First-principles data

With r²SCAN+rVV10, we obtain for PbGe3Se4 (Pm) a unit cell volume of 199.0 Å³ and a number of atoms in the cell of 8. With r²SCAN+rVV10, we obtain for Bi2B2O3Te3 (P-1) a unit cell volume of 455.0 Å³, a number of atoms in the cell of 20 and a volume per atom of 22.75 Å³. With DFT-r2SCAN, we obtain for PbSn5S2Se4 (C2/m) a unit cell volume of 639.4 Å³ and a number of formula units Z of 2. With DFT-r2SCAN, we obtain for MgCa3F8 (Pm-3m) a unit cell volume of 151.0 Å³ and a number of atoms in the cell of 12.